Computed values

Within HSE06 hybrid DFT, GdSeO₃Cl (Pnma) is found to have an electronic permittivity of 3.09, a refractive index of 1.76, a birefringence of 0.099, a reflectance below the gap of 0.075 and an electronic polarisability of 11.3 Å³ per formula unit.

Within r2SCAN meta-GGA, Ni₂ScY (Amm2) is found to have a states at the Fermi level of 0.74 per eV per atom.

Within r2SCAN with HSE06 band edges, Ge on Al's site in Al4GeO8 (C2/m) (site 4i at 0.24 0 0.64) is found to have a transition level above valence band (+1/-1) of 4.97 eV and a transition level below conduction band (+1/-1) of 0.98 eV.

MgTlSbS₃ (P2₁/m) was studied in r2SCAN+rVV10, where its nearest neighbours (Mg–S) equals 2.42 Å, its nearest neighbours (Sb–S) equals 2.45 Å and its nearest neighbours (Tl–S) equals 3.09 Å.